titanium rhodium arsenide (TiRhAs) [F-43m, #216] was studied in DFT-PBEsol, where its long-wavelength index of refraction (isotropic average) equals 4.309 and its linear birefringence (e-ray index minus o-ray index) equals 0.000.